Li2HgGeS2Se2 [C2, No. 5] was studied in PET-OMat-S+D3(BJ) (machine-learned potential), where its conventional cell volume equals 355.8 Å³ and its number of atoms in the cell equals 16.
Rb3NiH6 [Fm-3m] was studied in r2SCAN meta-GGA, where its conventional cell volume equals 643.7 Å³, its number of formula units Z equals 4 and its volume per atom equals 16.09 Å³.